Crystal & Functional & Vertical distance across the interface [angstrom] \\
\hline
V(110) on SrO-ended SrTiO3(001) (cubic perovskite structure) & r2SCAN+rVV10 & 2.23 \\
Tl(0001)/Si2N2O(110) interface & r2SCAN+rVV10 & 2.20 \\
In(101) on HfO2(110) (polar orthorhombic hafnia structure) & r2SCAN+rVV10 & 2.45 \\
Sb(0001) on Ti-ended Ti2AlC(0001) (211 MAX structure) & r2SCAN+rVV10 & 2.24 \\
TiN(001)/Sr2TiO4(001) interface & r2SCAN+rVV10 & 2.19 \\
Au(111)/4H-structured SiC(11−20) interface & r2SCAN+rVV10 & 2.09 \\
Rh(111) on CaO(110) (rock salt structure) & r2SCAN+rVV10 & 2.27 \\
Co(0001)/MgF2(110) interface & r2SCAN+rVV10 & 2.12 \\